First-principles data

1. I2 S6 Se2 in C2/c: r2SCAN+rVV10 total magnetic moment per atom 0.0 μB/atom
2. B1 H1 N2 Sr2 in R-3m: r2SCAN meta-GGA mass density 3.20 g/cm3, decomposition energy (negative if stable) 77 meV/atom, energy of cohesion 4.69 eV atom⁻¹
3. Ba1 Cd1 Sb2 Yb1 in Cmc21: r2SCAN+rVV10 heat of formation -1.0 eV atom⁻¹
4. Ge2 Sc1 Y1 in Pmmn, (111) surface plane: r2SCAN meta-GGA workfunction 3.9 eV
5. cobalt(II) perchlorate (Co(ClO4)2) in R-3: r2SCAN+rVV10 mass density 3.11 g/cm3, decomposition energy (negative if stable) 193 meV/atom, energy of cohesion 2.96 eV atom⁻¹; vs lab value: Co(ClO4)2 (R-3m): density = 2.95 g/cm³
6. iron(II) iodide (FeI2), 2D sheet, parallel-stacked bilayer with I directly above non-interfacial I: rev-vdW-DF2 mean density of states in a window of roughly ±0.2 eV centred on EF 1.105 states/eV per atom, spin polarisation of the electronic states near the Fermi level -96.82 %, max. atomic spin moment ms 3.361 Bohr magnetons
7. Cl2 I1 Na1 in R-3m: DFT (PBEsol) wavenumber of the lowest-lying optical phonon at the Brillouin zone centre (negative if imaginary) -40.81 cm-1
8. NaHg3O3Cl in R-3: r2SCAN+rVV10 mass density 7.85 g/cm3, energy of cohesion 2.42 eV atom⁻¹
9. Br5 Cs2 Pd1 in I4/mmm: HSEsol total magnetic moment per atom 0.0 μB/atom
10. germanium monoxide (GeO) in P4/nmm, 2D sheet, 5-layer: rev-vdW-DF2 cleaving energy 0.5 J m-2
11. ordered GeS0.25Se0.375Te0.375 in Pmm2: DFT (PBE) computed smallest direct gap 0.533 eV
12. ZrNiGeSi2 in Cmmm: DFT (PBE) atomic volume 16 Å³ per atom
13. Cr2 Ga3 Y1 in P6/mmm: DFT (PBE) max. atomic spin moment ms 2.800 Bohr magnetons
14. Ba2 Fe4 O9 Sr2 in P4/mmm, transition: Néel: PBE force theorem, mean field MFA Néel temperature from force-theorem Jij 1349 K
15. ordered Sb2Se0.5Te2.5 in P2/m, 2D sheet, 3-layer: r2SCAN+D3(BJ) (remark: doubtful) cleaving energy 0.3 J m-2
16. O4 Pt1 W1 in Cmmm: r2SCAN+rVV10 mass density 8.94 g/cm3, decomposition energy (negative if stable) 273 meV/atom, energy of cohesion 5.77 eV atom⁻¹